Computed values

Q: What does r²SCAN give for Co1 Ni4 Ru1 (C2/m)?
A: The states at the Fermi level is 0.68 per eV per atom.